compound; space group; method; unit cell volume (Z = 2) [Å³]
La3Bi2Te3; P4/nmm; r2SCAN+rVV10; 531.0